First-principles data

* BeSiSb2 (I-42d): Boltzmann equation in r²SCAN+rVV10 relative coherence contribution to the lattice thermal conductivity at 300 K (BTE, r2SCAN) 0.15 %, κ_L anisotropy (max/min) at 300 K from the r²SCAN phonon BTE 1.07, r2SCAN BTE phonon thermal conductivity κ_ph in the direction of poorest heat conduction at 300 K 76.96 W/(m K), mean phonon Γ/ω at 300 K (r2SCAN BTE) 0.15 %, direction-averaged lattice thermal conductivity κ_L at 300 K from dispersion-corrected r2SCAN 80.4 W/(m K)
* tetragonal MgAl2GeN4 (I-42m, tetragonal): Boltzmann equation in r²SCAN relative coherence contribution to the lattice thermal conductivity at 300 K (BTE, r2SCAN) 0.18 %, κ_L anisotropy (max/min) at 300 K from the r²SCAN phonon BTE 1.04, lowest directional κ_L at 300 K (r2SCAN) 90.0 W/(m K), mean phonon Γ/ω at 300 K (r2SCAN BTE) 0.25 %, directionally averaged lattice thermal conductivity κ_L at 300 K from the r2SCAN phonon BTE 92.35 W/(m K)